At the r²SCAN+rVV10 level, Pm-3m PrMg(100) on Im-3m Fe(100), fit 2 shows a work of separation of 2.18 J m⁻², a shortest film–substrate distance of 2.69 angstrom and a contact potential difference Φ(PrMg) − Φ(Fe) of -0.203 eV.
According to r2SCAN, Sr5Pt2Au (I4/mcm) has a formation energy per atom of -0.74 eV atom⁻¹.